| compound | symmetry | system | method | remark | result |
|---|---|---|---|---|---|
| amorphous Ge49Sb19Te32 | - | - | r²SCAN+rVV10 | a learned potential made the glass | vibrational entropy at 300 K 5.17 k_B per atom; zero-point energy 23.5 meV/atom |
| W2MoCrC3N | P1 | - | PBEsol+DMFT | - | electronic heat capacity coefficient γ 4.600 mJ/(mol K²) |
| CoGaGe | P4/nmm | - | PBEsol+DMFT | - | electronic heat capacity coefficient γ 5.628 mJ/(mol K²) |
| BaSrGaGe | Amm2 | - | r2SCAN meta-GGA | - | energy above hull 45 meV/atom; cohesive energy 3.25 eV/atom; states at Fermi level 0.42 per eV per atom; unenhanced Sommerfeld coefficient 3.96 mJ/(mol K²); density 4.69 g/cm³ |
| LaPdAgSn2 | I-4m2 | - | r2SCAN meta-GGA | - | energy above hull 56 meV/atom; cohesive energy 4.12 eV/atom; states at Fermi level 0.38 per eV per atom; unenhanced Sommerfeld coefficient 4.45 mJ/(mol K²); density 8.24 g/cm³; formation energy with spin-orbit coupling -0.639 eV/atom |
| YCuO3 | R-3c | +1.6% biaxial strain in the (0001) plane, other dimensions held | PBEsol+DMFT | - | electronic heat capacity coefficient γ 4.495 mJ/(mol K²) |
| MgNbGa2 | P4/mmm | - | r2SCAN meta-GGA | - | lowest optical phonon at the zone centre (negative if imaginary) 141.3 cm⁻¹; mean linear thermal expansion coefficient at 300 K 13.01 10⁻⁶/K; mean Grüneisen parameter at 300 K 1.794; heat capacity at constant pressure at 300 K 96.32 J/(mol K); entropy at 298.15 K 127.28 J/(mol K) |
| Ti3Nb2In | P4/mmm | - | r2SCAN meta-GGA | - | energy above hull 39 meV/atom; cohesive energy 4.98 eV/atom; states at Fermi level 0.71 per eV per atom; unenhanced Sommerfeld coefficient 10.08 mJ/(mol K²); density 6.72 g/cm³ |